First-principles data

Q: What does r2SCAN give for AlTlCu2S4 (I-4)?
A: The unit cell volume (Z = 2) is 323.7 Å³ and the volume per atom is 20.23 Å³.

Task: estimate the PBE result for In6GaSb7 (R3m).
Answer: unit cell volume (hexagonal axes) 1495 Å³, number of formula units Z 3 and volume per atom 35.60 Å³

Q: What does PBE give for elemental silver?
A: The unit cell volume (4 atoms) is 71.27 Å³.

Task: estimate the vdW-DF-cx result for Ti2CSi MAX phase.
Answer: unit cell volume (8 atoms) 101.7 Å³ and volume per atom 12.72 Å³

Task: estimate the HSE06 result for SnZnKRb (P21/m).
Answer: unit cell volume (8 atoms) 306.3 Å³ and volume per atom 38.28 Å³

Q: What does r2SCAN+rVV10 give for In4Ba5Sb6 (Pmmn)?
A: The unit cell volume (Z = 4) is 2199 Å³.

Task: estimate the PET-OMAD-S (machine-learned potential) result for RbLaSeTe (R3m).
Answer: unit cell volume (hexagonal axes, 12 atoms) 434.8 Å³

Q: What does MACE-MPA-0 (machine-learned potential) give for TiHfYKO6 (F-43m)?
A: The unit cell volume is 508.8 Å³ and the number of formula units Z is 4.

Task: estimate the r2SCAN result for ZnCd2MgTe4 (Cm).
Answer: unit cell volume 530.1 Å³ and number of formula units Z 2

Task: estimate the PBEsol result for GaAlAs2 (P3m1).
Answer: unit cell volume 183.9 Å³, number of formula units Z 2 and volume per atom 22.99 Å³

Q: What does r2SCAN give for Ru2CoTi2Si (P-3m1)?
A: The unit cell volume is 79.74 Å³ and the number of atoms in the cell is 6.

Task: estimate the PET-OMat-S (machine-learned potential) result for Ti2NiMnO6 (R3) (remark: not the ground state).
Answer: unit cell volume (hexagonal axes) 323.5 Å³ and number of formula units Z 3

Task: estimate the r2SCAN+D3(BJ) result for Ba2GeO4 (I4/mmm).
Answer: unit cell volume (14 atoms) 205.5 Å³

Task: estimate the r2SCAN result for WVTi (P3m1).
Answer: unit cell volume 45.59 Å³ and number of formula units Z 1

Q: What does PET-MAD-S 1.6+D3(BJ) (machine-learned potential) give for LuGaTe3 (Cmc21)?
A: The unit cell volume is 652.4 Å³ and the number of formula units Z is 4.

Q: What does r2SCAN give for Ni2NaGe2 (I4/mmm)?
A: The unit cell volume (Z = 2) is 157.9 Å³ and the volume per atom is 15.79 Å³.

Task: estimate the r2SCAN+U result for lead nickelate (Pnma).
Answer: unit cell volume 226.0 Å³ and number of atoms in the cell 20

Q: What does r2SCAN give for Ni2MgY (Amm2)?
A: The unit cell volume (Z = 2) is 142.3 Å³.

Task: estimate the r2SCAN result for Ni3As2O8 (P-1).
Answer: unit cell volume (Z = 1) 152.2 Å³

Q: What does PBEsol give for Ni3Pt2Co3 (R3m)?
A: The unit cell volume (hexagonal axes) is 285.3 Å³, the number of formula units Z is 3 and the volume per atom is 11.89 Å³.

Q: What does PBEsol+D3(BJ) give for HgZnMg4O6 (C2/m)?
A: The unit cell volume (Z = 2) is 242.4 Å³.

Task: estimate the r2SCAN+D4 result for AsBrF2 (Pca21).
Answer: unit cell volume (16 atoms) 369.3 Å³

Q: What does r2SCAN give for HfNiN2 (I41/amd) (remark: not the ground state; doubtful)?
A: The unit cell volume is 165.1 Å³ and the number of atoms in the cell is 16.

Q: What does r2SCAN give for tungsten triselenide (Pm-3m)?
A: The unit cell volume (4 atoms) is 118.5 Å³ and the volume per atom is 29.63 Å³.

Task: estimate the r2SCAN result for Nb3TiLaBa4O15 (P3m1).
Answer: unit cell volume 329.3 Å³, number of atoms in the cell 24 and volume per atom 13.72 Å³

Q: What does r2SCAN give for SnGe5C2 (Cmm2)?
A: The unit cell volume is 289.8 Å³ and the number of formula units Z is 2.

Task: estimate the GAM result for CuAg2SbSe4 (I-4).
Answer: unit cell volume 457.3 Å³, number of atoms in the cell 16 and volume per atom 28.58 Å³

Q: What does r2SCAN+U give for NaV3P3O12 (Ima2)?
A: The unit cell volume is 899.1 Å³ and the number of formula units Z is 4.

Task: estimate the r2SCAN result for LaAl4 (I4/mmm).
Answer: unit cell volume 211.5 Å³ and number of atoms in the cell 10

Q: What does r2SCAN+rVV10 give for FeK6Sb5S12 (C2)?
A: The unit cell volume is 1370 Å³ and the number of formula units Z is 2.

Task: estimate the HSE06 result for Sn3CGe2 (I-4m2).
Answer: unit cell volume 286.8 Å³ and number of formula units Z 2

Q: What does OFR2 give for BeLi2Si (Imm2)?
A: The unit cell volume is 94.29 Å³, the number of atoms in the cell is 8 and the volume per atom is 11.79 Å³.